DFT results

With r2SCAN+U, we obtain for double perovskite La₂NiTiO₆ a minimum optical vibrational frequency of 69 1/cm.